[r²SCAN] GaW2C in P63/mmc, #194, at 4.5 GPa: (V − V_0)/V_0 = -1.982 %
[r²SCAN] Cu2AgSbTe4 in I-42m, #121, at 6 GPa: (V − V_0)/V_0 = -9.097 %
[rVV10] Co2Ga2Se5 in P-3m1, at 4.5 GPa: (V − V_0)/V_0 = -7.097 %
[HSE06+D3] tetragonal CHN, at 4.5 GPa: (V − V_0)/V_0 = -27.37 %